DFT results

We ran HSE06 on HfIr3 [Pm-3m] (at 2 GPa) and found that its min. optical phonon freq. at Γ (imag. as negative) is 142.7 cm^-1.

We ran PBEsol on Cu2Ga2STe3 [C2] (+2% biaxial strain in the (001) plane, other dimensions held) and found that its min. optical phonon freq. at Γ (imag. as negative) is 62.82 cm^-1.

We ran r2SCAN on tetragonal ordered Sc0.5Al0.5N [No. 123] (at 1.5 GPa) and found that its min. optical phonon freq. at Γ (imag. as negative) is 158.9 cm^-1.

When monoclinic TiNb10 [No. 12] is calculated with MACE-MPA-0 (machine-learned potential), the min. optical phonon freq. at Γ (imag. as negative) is 106.5 cm^-1.

We ran PBEsol on calcite CaCO3 [R-3c] (at 2.5 GPa) and found that its min. optical phonon freq. at Γ (imag. as negative) is 81.34 cm^-1.

We ran r2SCAN on tetragonal Ti2Rh [No. 139] (-3% [001] uniaxial strain) and found that its min. optical phonon freq. at Γ (imag. as negative) is 177.5 cm^-1.

When tetragonal CdZnPb2Sb4 [No. 82] is calculated with SevenNet-l3i5 (machine-learned potential), the min. optical phonon freq. at Γ (imag. as negative) is 28.98 cm^-1.

When monoclinic Zr4Fe2Ni2Bi3Sb [No. 5] is calculated with PBEsol, the min. optical phonon freq. at Γ (imag. as negative) is 74.50 cm^-1.